{"compound": "Pt2Co3Fe", "space_group": "Cmmm, No. 65", "method": "r2SCAN", "volume of the conventional unit cell [Å³]": 154.1, "number of atoms in the cell": 12}
{"compound": "GaAlIn2O6", "space_group": "R3, No. 146", "method": "PBE", "volume of the conventional unit cell (hexagonal axes) [Å³]": 337.8, "number of atoms in the cell": 30}
{"compound": "InSbNAs", "space_group": "P3m1, No. 156", "method": "LDA", "volume of the conventional unit cell (Z = 1) [Å³]": 87.26}
{"compound": "TaAg2NaS4", "space_group": "I-42m, No. 121", "method": "r²SCAN+rVV10", "volume of the conventional unit cell (Z = 2) [Å³]": 386.4}
{"compound": "Ga9RbCs2", "space_group": "I-4m2, No. 119", "method": "PET-OMat-S (machine-learned potential)", "volume of the conventional unit cell (Z = 2) [Å³]": 642.4}
{"compound": "MoWO6", "space_group": "P-1, No. 2", "method": "r²SCAN+U", "volume of the conventional unit cell [Å³]": 427.2, "number of formula units Z": 4}
{"compound": "Al3Cu2NiLi3", "space_group": "P-62m, No. 189", "method": "PBE", "volume of the conventional unit cell [Å³]": 123.7, "number of formula units Z": 1}
{"compound": "TiVO4(OH)", "space_group": "P21/c", "method": "r²SCAN+U+rVV10", "volume of the conventional unit cell (Z = 4) [Å³]": 368.0, "volume per atom [Å³]": 11.50}
{"compound": "NiPtCoMn", "space_group": "Pmmm, No. 47", "method": "PBEsol", "volume of the conventional unit cell [Å³]": 47.61, "number of atoms in the cell": 4, "volume per atom [Å³]": 11.90}
{"compound": "Ni2Co2SiGe3", "space_group": "Pm, No. 6", "method": "PBE", "volume of the conventional unit cell [Å³]": 105.9, "number of atoms in the cell": 8, "volume per atom [Å³]": 13.23}
{"compound": "W12MoNb2Ta", "space_group": "Fmmm, No. 69", "method": "PBEsol", "volume of the conventional unit cell (Z = 4) [Å³]": 1021, "volume per atom [Å³]": 15.95}
{"compound": "HgTi3", "space_group": "Pm-3m", "method": "PET-OMAD-S (machine-learned potential)", "volume of the conventional unit cell [Å³]": 67.68, "number of atoms in the cell": 4}